Simulation summary

[HSE06] InGaZnO4 in #10, N–F complex (NO–FO), an ordered alloy: Eb (positive means attraction) for F_{O}[+1] + N_{O}[0] → (F_{O}–N_{O})[+1] = 0.04 eV, Eb (positive means attraction) for F_{O}[+1] + N_{O}[-1] → (F_{O}–N_{O})[0] = 0.62 eV
[r²SCAN+rVV10] KAgHfTe2Se in #11, electron trapped by its own lattice distortion (remark: no self-trapped carrier was found): self-trapping energy = 0.00 eV
[HSE06] CuCr(NH3)4O4 in #15: largest sphere-integrated Cu moment magnitude = 0.71 μB
[r2SCAN] crystalline Nb3TiC4 on amorphous HfO2 with 4.5 O/nm² between them (remark: a learned potential made the glass): separated-electrode WF = 5.217 eV
[r²SCAN+U] SrMn4O8 in #12, at 300 K: median mean free path of heat-carrying phonons = 19 nm, median phonon group velocity (heat-carrying modes) = 3.9 km s⁻¹, median lifetime of the phonons responsible for heat conduction = 4.6 ps
[the RPA on formation and cohesion (on r²SCAN's orbitals)] TaGeSi in I4mm: random-phase-approximation (RPA) formation energy = -0.25 eV per atom, RPA atomization energy per atom = 5.72 eV per atom
[rev-vdW-DF2] Sr2Bi2S5 in #164: ρ = 5.22 g cm⁻³, energy above the convex hull of competing phases = 46 meV per atom
[r²SCAN+rVV10] Zr-doped Ta2O5 glass (22 cation % Zr) (remark: a learned potential made the glass): mass density = 7.234 g cm⁻³, Young's modulus E = 96.064 GPa, cation coordination number (mean) = 5.870, mean bond length = 2.007 Å, formation energy per atom = -3.141 eV per atom